* RaZn2As2 [I4/mmm]: r²SCAN shifted to the HSE06 gap refractive index for 589 nm light polarised normal to the c axis 3.76, refractive index at 589 nm for light polarized along c 3.90
* CaSnWO6 [P312]: r²SCAN (remark: doubtful) harmonic average of the effective mass of holes over crystal directions 4.030 m0
* Ca2 Ga1 Ir1 O6 [C2/m]: PBEsol+U high-frequency dielectric constant ε∞ 12.0, ε0 − ε∞ 16.9, refractive index n 3.46, double refraction 0.649, below-bandgap Fresnel reflectance 0.304, high-frequency polarizability α∞ 21.0 Å³ per formula unit
* Be1 Mg1 Se2 [I-42d], p-type conduction: HSE06 + SOC Seebeck coefficient at 900 K and a carrier concentration of 1e+18 cm⁻³ 706 μV K⁻¹, Seebeck coefficient at 900 K and a carrier concentration of 1e+19 cm⁻³ 508 μV K⁻¹, Seebeck coefficient at 900 K and a carrier concentration of 1e+20 cm⁻³ 314 μV K⁻¹, Seebeck coefficient at 900 K and a carrier concentration of 1e+21 cm⁻³ 144 μV K⁻¹
* As1 Cu1 O4 Pb1 [P-1]: HSE theoretical direct band gap 3.403 eV
* CrGeTe3 [R-3]: r²SCAN+rVV10 elastic constant C15 4.7 GPa
* Cu1 S8 Sc5 [F-43m]: r²SCAN a-axis lattice thermal conductivity at 300 K (r2SCAN, phonon BTE) 4.22 W/m·K, BTE-calculated b-direction phonon thermal conductivity κph at 300 K in r2SCAN 4.22 W/m·K, lattice thermal conductivity κL in the c direction at 300 K from the phonon BTE with the r2SCAN functional 4.22 W/m·K, phonon mean free path at which the normalized cumulative κL reaches 0.5 (BTE with r2SCAN, T = 300 K) 65.4 nm, directionally averaged lattice thermal conductivity κl at 300 K for a monoisotopic composition (Peierls–Boltzmann equation, r2SCAN) 4.24 W/m·K, four-phonon contribution to the total scattering rate of heat-carrying phonons at 300 K (BTE, r2SCAN) 8.0 %
* Ge1 Ni5 Pt3 Si3 [Pm], neutral vacancy on the Pt sublattice (10-fold site), 24-atom supercell, referenced to the pure elements: GGA-PBEsol (remark: doubtful: a label or description may not fit the structure that was computed) ΔEf 1.26 eV
* Ga1 Ru1 [P4/mmm], In atom occupying a Ga lattice site, biaxial ε∥ = -1.5% on (001), 12.5% In: PBEsol+DMFT long-time d-shell moment in the paramagnet (maximum over sites) 0.163 μB, maximum instantaneous local moment of a d shell 1.458 μB
* O2 V1 [P4/nmm], double counting: following, bands: r2scan, kelvin: 600, wavelength: 633: r²SCAN+DMFT at 600 K with no U on the anions, paramagnetic, at long wavelengths n(ω→0) from DMFT 2.47; vs experiment: O2 V1 (P21/c): refractive index 2.76 (at 3400 nm)
* In1 N2 S1 Y4 [P-6m2]: r²SCAN formation energy per atom -1.64 eV per atom
* Sc4Sb3Se [Cmmm]: GGA-PBEsol DOS near EF (about ±0.2 eV) 0.320 states/eV per atom, Hill shear modulus 42.70 GPa, Hill Young's modulus EH 107.6 GPa, VRH Poisson's ratio 0.260, isotropic aggregate VP 4.871 km s⁻¹, polycrystalline transverse sound velocity 2.773 km s⁻¹
* Cl5 Ge2 K1 [I4/mcm]: r²SCAN+rVV10 shifted to the HSE06 gap absorption threshold for vertical transitions at α = 1 μm⁻¹ 3.62 eV, theoretical absorption onset energy minus bandgap 0.13 eV, absorption threshold for vertical transitions at α = 10 μm⁻¹ 3.80 eV, optical absorption coefficient for vertical transitions at a wavelength of 589 nm 0.00 per μm, photovoltaic efficiency limit of a 0.5 μm film from direct optical transitions 0.8 %
* K1 Na2 O5 Pu1 [Immm]: r²SCAN net magnetization 0.00 μB per atom
* KErS2 [R-3m], electrons: HSE Seebeck coefficient at 300 K and a carrier concentration of 1e+18 cm⁻³ -530 μV K⁻¹, Seebeck coefficient at 300 K and a carrier concentration of 1e+19 cm⁻³ -334 μV K⁻¹, Seebeck coefficient at 300 K and a carrier concentration of 1e+20 cm⁻³ -152 μV K⁻¹, Seebeck coefficient at 300 K and a carrier concentration of 1e+21 cm⁻³ -41 μV K⁻¹
* Ba2 Cu2 F2 S1 Te1 [P4mm]: r²SCAN directionally averaged high-frequency permittivity 5.59